Compound, Symmetry, Method, Result
Mg4Pd7Au, P-1, r2SCAN meta-GGA, E above hull 79 meV per atom; atomisation energy per atom 3.77 eV atom⁻¹; DOS at the Fermi level 0.35 per eV per atom; unrenormalised electronic heat capacity coefficient 10.0 mJ/(mol K²); mass density 9.17 g/cc; E_form (SOC) -0.519 eV atom⁻¹
Gd4GeI6, C2/c, r²SCAN+rVV10, E above hull 0.0 meV per atom; atomisation energy per atom 4.19 eV atom⁻¹; DOS at the Fermi level 0.11 per eV per atom; unrenormalised electronic heat capacity coefficient 2.9 mJ/(mol K²); mass density 6.19 g/cc